Computed values

Hg3S2I2 in I213 was studied in HSE06+D3, where its conventional cell volume equals 858.8 Å³ and its number of atoms in the cell equals 28.
Within DFT-r2SCAN, LiVOsPb in F-43m is found to have a conventional cell volume (Z = 4) of 248.3 Å³ and a volume per atom of 15.52 Å³.
Within DFT-r2SCAN, Mg2Pt3Ga2 in R-3m, #166 is found to have a conventional cell volume (hexagonal axes, 21 atoms) of 344.2 Å³.
Within MACE-MPA-0 (machine-learned potential), MgCdHg2Te4 in P-42m is found to have a conventional cell volume of 291.4 Å³ and a number of formula units Z of 1.
DyAgCu4 in F-43m was studied in PET-OMat-S (machine-learned potential), where its conventional cell volume (Z = 4) equals 362.6 Å³ and its volume per atom equals 15.11 Å³.
nickel(II) antimonate in Cmmm, #65 was studied in SevenNet-0 (machine-learned potential), where its conventional cell volume equals 422.8 Å³, its number of formula units Z equals 4 and its volume per atom equals 11.74 Å³.
Within EAM (force field), Fe6Co in R-3, #148 is found to have a conventional cell volume (hexagonal axes) of 244.2 Å³, a number of atoms in the cell of 21 and a volume per atom of 11.63 Å³.
Pd2Ga in Pnma, #62 was studied in PET-OMATPES (a learned potential that was trained on r²SCAN), at its own relaxed structure and not DFT's, where its conventional cell volume equals 175.9 Å³ and its number of formula units Z equals 4.